First-principles data

Compound; Symmetry; Theory; Result
ZrYO3; C2; r²SCAN; elastic constant (C46) 0.8 GPa
C18H28N4O2S2Si; P-1; r2SCAN+rVV10; "elastic constant (C45) 0.1 GPa; elastic constant (C46) -1.9 GPa; elastic constant (C56) 0.2 GPa"
IrFe5Ti6; Immm; r²SCAN; "elastic constant (C44) 80.8 GPa; elastic constant (C55) 84.9 GPa; elastic constant (C66) 78.9 GPa"
AlRbS3; Cc; r2SCAN+rVV10; "elastic constant (C44) 4.7 GPa; elastic constant (C55) 8.4 GPa; elastic constant (C66) 10.3 GPa; elastic constant (C15) -2.5 GPa; elastic constant (C25) -2.7 GPa; elastic constant (C35) -7.4 GPa"
half-Heusler BiMgLi; -; r2SCAN+rVV10; "elastic constant (C11) 63.9 GPa; elastic constant (C12) 21.7 GPa; elastic constant (C44) 29.2 GPa"
InTe2; C2/m; r2SCAN+rVV10; "elastic constant (C11) 52.6 GPa; elastic constant (C12) 18.9 GPa; elastic constant (C13) 14.5 GPa; elastic constant (C22) 81.7 GPa; elastic constant (C23) 16.9 GPa; elastic constant (C33) 31.0 GPa"
Sr2TaMoO6; P21/c; r2SCAN+U; elastic constant (C46) 4.3 GPa
Ru2Y2Si; C2/c; r²SCAN; "elastic constant (C11) 159 GPa; elastic constant (C12) 95.3 GPa; elastic constant (C13) 122 GPa; elastic constant (C22) 157 GPa; elastic constant (C23) 93.2 GPa; elastic constant (C33) 161 GPa"
Co2Ca2SiC; Immm; r²SCAN; "elastic constant (C44) 15.8 GPa; elastic constant (C55) 30.6 GPa; elastic constant (C66) 59.7 GPa"
Co4CaO8; C2/m; r2SCAN+U; "elastic constant (C44) 114 GPa; elastic constant (C55) 119 GPa; elastic constant (C66) 101 GPa; elastic constant (C15) 16.0 GPa; elastic constant (C25) 18.8 GPa; elastic constant (C35) -15.7 GPa"
RhRuMn6; P4/mmm; r²SCAN; "elastic constant (C11) 225 GPa; elastic constant (C12) 32.2 GPa; elastic constant (C13) 111 GPa; elastic constant (C33) 170 GPa; elastic constant (C44) 120 GPa; elastic constant (C66) 65.3 GPa"
IrNi3Si2; Pmc2_1; r²SCAN; "elastic constant (C44) 63.4 GPa; elastic constant (C55) 126 GPa; elastic constant (C66) 77.5 GPa"
TiZrAs2Te2; Imm2; r²SCAN; "elastic constant (C11) 153 GPa; elastic constant (C12) 27.3 GPa; elastic constant (C13) 62.4 GPa; elastic constant (C22) 161 GPa; elastic constant (C23) 41.0 GPa; elastic constant (C33) 167 GPa"
BiSn2Ca2; P4/mbm; r2SCAN+rVV10; "elastic constant (C11) 68.3 GPa; elastic constant (C12) 59.7 GPa; elastic constant (C13) 19.4 GPa; elastic constant (C33) 78.8 GPa; elastic constant (C44) 20.7 GPa; elastic constant (C66) 24.9 GPa"
Ca4MgF10; I4/m; r²SCAN; "elastic constant (C11) 172 GPa; elastic constant (C12) 61.1 GPa; elastic constant (C13) 47.8 GPa; elastic constant (C33) 187 GPa; elastic constant (C44) 8.8 GPa; elastic constant (C66) 40.3 GPa"
SrSn3Se4; Pm; r2SCAN+rVV10; "elastic constant (C11) 52.7 GPa; elastic constant (C12) 36.9 GPa; elastic constant (C13) 11.4 GPa; elastic constant (C22) 75.5 GPa; elastic constant (C23) 12.3 GPa; elastic constant (C33) 65.8 GPa"
Cu2Mg3Sr2; C2/m; r²SCAN; "elastic constant (C11) 48.4 GPa; elastic constant (C12) 25.9 GPa; elastic constant (C13) 18.3 GPa; elastic constant (C22) 57.1 GPa; elastic constant (C23) 32.8 GPa; elastic constant (C33) 57.0 GPa"
NbAu3Te2Se2; Cmm2; r2SCAN+rVV10 and r2SCAN; "elastic constant (C44) 16.1 GPa; elastic constant (C55) 12.3 GPa; elastic constant (C66) 23.0 GPa"
Ti5Si3C; P63/mcm; r²SCAN; "elastic constant (C11) 337 GPa; elastic constant (C12) 83.0 GPa; elastic constant (C13) 89.3 GPa; elastic constant (C33) 259 GPa; elastic constant (C44) 124 GPa"
In4Pd3Rh; P4/mmm; r²SCAN; "elastic constant (C11) 150 GPa; elastic constant (C13) 135 GPa; elastic constant (C33) 155 GPa; elastic constant (C44) 63.9 GPa; elastic constant (C66) 60.5 GPa"
CuIn2Se4; I-4; r2SCAN+rVV10; elastic constant (C16) -0.6 GPa
SrMg2Au2In; P-3m1; r²SCAN; "elastic constant (C11) 105 GPa; elastic constant (C12) 48.3 GPa; elastic constant (C13) 33.7 GPa; elastic constant (C33) 54.3 GPa; elastic constant (C44) 24.3 GPa; elastic constant (C14) 3.5 GPa"
NaLaSe2O6; P2_1/c; r²SCAN; "elastic constant (C11) 97.6 GPa; elastic constant (C12) 25.9 GPa; elastic constant (C13) 39.4 GPa; elastic constant (C22) 107 GPa; elastic constant (C23) 34.0 GPa; elastic constant (C33) 92.4 GPa"
Sc3SeS3; I4_132; r²SCAN; "elastic constant (C11) 153 GPa; elastic constant (C12) 27.8 GPa; elastic constant (C44) 35.2 GPa"